Calculations on orthorhombic Ti2NbSb2 in Cmc2_1 with DFT (r2SCAN) yield an average volume per atom of 20.3 A^3/atom. Calculations on tetragonal SrPdAuSn2 in P4/nmm with DFT (r2SCAN) yield a mean Bader atomic volume of strontium of 19.9 Å^3, a mean Bader atomic volume of palladium of 24.9 Å^3, a mean Bader atomic volume of gold of 26.7 Å^3 and a mean Bader atomic volume of tin of 24.5 Å^3. With r2SCAN+U, we obtain for CoF3 in I4/mcm a net magnetic moment μ of 0.00 μ_B/atom. With DFT (r2SCAN), we obtain for trigonal SrCrIrO6 in P312 a net magnetic moment μ of 0.00 μ_B/atom. With r2SCAN with HSE06 band edges, we obtain for Si on B's site in Sr6CaHf(BO3)6 in R-3 a (1+/1-) transition level above the valence band of 4.77 eV and a (1+/1-) transition level below the conduction band of 1.70 eV. Calculations on tetragonal Li3AgSr4As4 in I-42m with PBE0 yield a calculated bandgap of 1.85 eV. Calculations on rhombohedral CsWBr6 in R3m with r2SCAN+U+rVV10 yield an electron mass m* in the basal (ab) plane of 2.9 mₑ and a conduction-band effective mass along c of 2.0 mₑ. With r2SCAN+rVV10 with HSE06 band edges, we obtain for CuInS2(110) (I-42d) covered by YB6(110) (Pm-3m) (remark: this method failed a lab check: a barrier's change between two metals on one substrate) a ΦBn of 0.235 eV and a ΦBp of 0.953 eV. With DFT (r2SCAN), we obtain for the (311) facet of cubic ErPtSb in F-43m (terminated by a half-occupied layer of Er, with Sb beneath, from the bulk band edges) (remark: 4f levels left out) a conduction band minimum below the vacuum level of 2.84 eV. With hybrid DFT (HSE06), we obtain for rhombohedral LaHfN2 in R-3m a lowest zone-center optical phonon frequency (negative if imaginary) of 104.0 cm⁻¹. Calculations on monoclinic La2AlSn2 in C2/m with DFT (r2SCAN) yield a modulus of elasticity in shear of 30.2 GPa, an E of 76.7 GPa, a ν of 0.27, a mass density of 6.11 g/cm^3, an inverse volume compressibility of 51.2 GPa and a Ranganathan–Ostoja-Starzewski anisotropy index of 2.5. With r2SCAN+rVV10, we obtain for Pnma Ni2Si(001) on Pca21 HfO2(110) a shortest interfacial contact distance of 1.74 angstrom and an interface dipole barrier of 1.65 eV. With DFT-PBEsol, we obtain for trigonal MgYPt2Al2 in P-3m1 a B0 of 113 GPa. Calculations on Ba2AlSi in Amm2 with DFT (r2SCAN) yield a logarithmic derivative of the magnetic moment with respect to volume of -0.16 and an inverse volume compressibility of 27.9 GPa. Calculations on monoclinic Fr3Cs3H2F4 in C2/m with PET-MAD-S 1.6 (machine-learned potential) yield an average volume per atom of 29.9 A^3/atom. Calculations on hexagonal MoRu in P-6m2 with optPBE-vdW yield a DOS near EF (about ±0.2 eV) of 0.945 states/eV per atom, an average Fermi velocity of 4.934 10⁵ m/s, a Drude ħω_p (rms average over x, y and z) of 7.122 eV, a Drude ħω_p (ab-plane component) of 7.448 eV, an intraband plasma frequency ωp (E ∥ c) of 6.420 eV and a product of resistivity and electron mean free path, averaged over directions of 6.025 10⁻¹⁶ Ω m². With DFT (r2SCAN), we obtain for K2UGeO6 in P42/m a formation energy relative to the convex hull of 0.0 meV per atom, an energy of cohesion of 5.39 eV atom⁻¹, a mass density of 4.96 g/cm^3 and a formation energy with SOC of -2.594 eV atom⁻¹. Calculations on orthorhombic LaTiN2 in Pmmn with DFT (r2SCAN) yield a B0 of 170 GPa. Calculations on cubic Ca3Ir4Si4 in I-43m with DFT (r2SCAN) yield a maximum phonon frequency of 506 cm⁻¹, a first moment of the normalized phonon density of states of 212 cm⁻¹, a Debye temperature from the mean lattice vibrational frequency of 408 K, a largest gap in the vibrational density of states (VDOS) of 120 cm⁻¹, a zero-point energy correction of 39.5 meV per atom and a constant-volume specific heat capacity at 298 K of 0.246 J g⁻¹ K⁻¹. Calculations on TiPt6In in Fm-3m with DFT (r2SCAN) yield a mass density of 17.66 g/cm^3, an energy above the convex hull of competing phases of 55 meV per atom and an electronic DOS g(EF) of 0.47 per eV per atom. With DFT (r2SCAN), we obtain for hexagonal Hf3CuBe5 in P-62m an average vacancy-set energy of 2.20 eV. Calculations on ZnTe (+2.25% biaxial strain in the (111) plane, other dimensions held) with DFT (LDA) yield an E_strain of 10.76 meV per atom and a mean biaxial stress (tension positive) of 2.751 GPa. With DFT (r2SCAN), we obtain for tetragonal Hf5SnSb2 in I4/mcm a Vzz at the Sn nucleus of 12.7 ×10²¹ V/m², a Sn-site field-gradient asymmetry parameter of 0.00, a Vzz at the Sb nucleus of 15.6 ×10²¹ V/m², a Sb-site field-gradient asymmetry parameter of 0.39, an absolute value of eQV_zz/h at the antimony nucleus of 205 MHz and a max. NQR freq. (Sb) of 59.9 MHz. With DFT (r2SCAN), we obtain for La3Pd7P4 in C2/m a La 5d electron count per atom (filled states) of 2.0, a centre of gravity of the occupied La 5d states with respect to the Fermi energy of -3.14 eV, a La 4f electron count per atom (filled states) of 0.2, a centre of gravity of the occupied La 4f states with respect to the Fermi energy of -2.25 eV, a Pd 4d electron count per atom (filled states) of 9.2 and a centre of gravity of the occupied Pd 4d states with respect to the Fermi energy of -3.31 eV.